r2SCAN, of the electrons alone, at long wavelengths gives elpasolite ScNaCs2F6 a refractive index of 1.512 and a birefringence of 0.000.

r2SCAN, of the electrons alone, at long wavelengths gives Cd(SCN)2 (P21/c) a refractive index of 1.858 and a birefringence of 0.414.

PBEsol, of the electrons alone, at long wavelengths predicts that PbLaLuS4 (Pnma) has a refractive index of 2.952 and a birefringence of 0.060.

r2SCAN, of the electrons alone, at long wavelengths predicts that rhombohedral NbTaAg2O6 (#146) has a refractive index of 2.457 and a birefringence of 0.070.

r2SCAN, of the electrons alone, at long wavelengths predicts that cubic WZrK2O6 (#225) has a refractive index of 2.225 and a birefringence of 0.000.

r2SCAN, of the electrons alone, at long wavelengths gives trigonal GaSc2F9 (#164) a refractive index of 1.450 and a birefringence of 0.001.

PBEsol, of the electrons alone, at long wavelengths predicts that orthorhombic TiNaF5 (#71) has a refractive index of 1.484 and a birefringence of 0.015.

r2SCAN, of the electrons alone gives NbO2 (P21/c) a refractive index of 3.324 and a birefringence of 0.359.

r2SCAN, of the electrons alone, at long wavelengths gives cubic ScLiCs2F6 (#225) a refractive index of 1.540 and a birefringence of 0.000.

r2SCAN, of the electrons alone, at long wavelengths gives rhombohedral VAlCa2O6 (#148) a refractive index of 2.379 and a birefringence of 0.008.

r2SCAN, of the electrons alone predicts that trigonal CdLiCsS2 (#156) has a refractive index of 2.067 and a birefringence of 0.007.

r2SCAN, of the electrons alone, at long wavelengths predicts that La3CuSnS7 (P63) has a refractive index of 2.606 and a birefringence of 0.051.

r2SCAN, of the electrons alone, at long wavelengths predicts that AcBiO2Se (Cm) has a refractive index of 2.628 and a birefringence of 0.326.

r2SCAN, of the electrons alone, at long wavelengths gives monoclinic NaBe2BO3F2 (#4) a refractive index of 1.474 and a birefringence of 0.085.

r2SCAN, of the electrons alone, at long wavelengths gives KNaB2O4 (C2) a refractive index of 1.531 and a birefringence of 0.101.

r2SCAN, of the electrons alone, at long wavelengths predicts that monoclinic ZnLi2F4 (#12) has a refractive index of 1.414 and a birefringence of 0.050.

r2SCAN, of the electrons alone, at long wavelengths predicts that trigonal YLaO2Se (#156) has a refractive index of 2.270 and a birefringence of 0.024.

r2SCAN, of the electrons alone, at long wavelengths predicts that BaCaTi2O6 (Pmc21) has a refractive index of 2.305 and a birefringence of 0.096.

r2SCAN, of the electrons alone, at long wavelengths predicts that eitelite Na2MgC2O6 has a refractive index of 1.553 and a birefringence of 0.149. As measured, it has a refractive index of 1.605 (eitelite, at 589 nm, in the basal plane).

r2SCAN, of the electrons alone, at long wavelengths predicts that orthorhombic TaNaO3 (#62) has a refractive index of 2.179 and a birefringence of 0.015.

r2SCAN, of the electrons alone, at long wavelengths predicts that CaTaO3(OH) (Pc) has a refractive index of 1.996 and a birefringence of 0.140.

r2SCAN, of the electrons alone, at long wavelengths gives orthorhombic MgTaO5PF2 (#64) a refractive index of 1.724 and a birefringence of 0.302.

r2SCAN, of the electrons alone, at long wavelengths gives Na2GeO3 (Cmc21) a refractive index of 1.604 and a birefringence of 0.022. Measurements on it find a refractive index of 1.59 (orthorhombic, at 589 nm).

r2SCAN, of the electrons alone, at long wavelengths predicts that orthorhombic WOBr3 (#71) has a refractive index of 2.405 and a birefringence of 0.658.